First-principles data

Formula & Space group & Functional & Result \\
\hline
holmium orthovanadate (HoVO$_{4}$) & I4$_{1}$/amd & r²SCAN & density 5.91 g/cm³; energy above competing phases -196 meV/atom \\
Nd$_{7}$ThB$_{48}$ & P4/mmm & r²SCAN & density 5.20 g/cm³; energy above competing phases 2 meV/atom; states at Fermi level 0.11 per eV per atom \\